{"compound": "RhOsO4", "space_group": "Cmmm, no. 65", "method": "r²SCAN", "E_hull [meV atom⁻¹]": 0.0, "cohesive energy per atom [eV/atom]": 5.27, "density of states at the Fermi level [per eV per atom]": 0.13, "Sommerfeld constant without mass enhancement [mJ/(mol K²)]": 1.86, "ρ_calc [g cm⁻³]": 9.36, "formation energy with SOC [eV/atom]": -1.126}